At the r2SCAN level, tetragonal intermetallic CrRuIr2 (space group No. 123) shows an average Bader volume of Cr of 9.0 Å3, an average Bader volume of Ru of 13.6 Å3 and an average Bader volume of Ir of 16.1 Å3.
At the BEEF-vdW level, Nb_Ga[0] in tetragonal intermetallic NbZn2Ga (space group No. 123) (32-atom cell, from the pure elements) (remark: doubtful: it includes the strain energy of another functional's geometry) shows a formation energy E_f of 1.7 eV.
At the r²SCAN+rVV10 level, R3m InSe(0001) on P63/mmc MoTe2(0001) shows a work of separation (WoS) of 0.24 J/m^2, a d_min (film–substrate) of 3.73 Å and an interface dipole potential of 0.10 eV.
At the r2SCAN level, the Zn 2p core level of rhombohedral ZnAlAsS (space group No. 160) (reference: zinc, in space group 194) shows a VBM-referenced binding energy (BE) of 1021.66 eV, a chemical shift of the core level of -0.14 eV, an initial-state component of the XPS chemical shift of -1.27 eV and a final-state contribution to the core-level shift of 1.13 eV.
According to r2SCAN, tetragonal Ba2CeTa2N6 (barium cerium tantalum nitride) (space group No. 139) has a hole effective mass m_h* in the (001) plane of 0.82 m_0.
According to r2SCAN, monoclinic Sr3Ta2O8 (strontium tantalum oxide) (space group No. 15) (at 300 K) has a lattice contribution to the thermal conductivity parallel to a of 4.0 W/mK, a b-axis lattice thermal conductivity of 3.6 W/mK and a lattice thermal conductivity κ_l in the c direction of 4.4 W/mK.
At the r2SCAN level, Ba2Pd5Si4 (space group Fmmm) shows a DOS at the Fermi level of 0.42 per eV per atom.
At the r²SCAN+U+rVV10 level, GeV2I6 (space group C2/m) shows a main component V_zz of the EFG tensor at Ge of 0.75 ×10²¹ V/m², a Ge quadrupolar asymmetry parameter η_Q of 0.16, a magnitude of the Ge quadrupole coupling constant of 3.53 MHz, a highest pure quadrupole resonance frequency of germanium of 0.588 MHz, a main component V_zz of the EFG tensor at V of 0.31 ×10²¹ V/m² and a V quadrupolar asymmetry parameter η_Q of 0.02.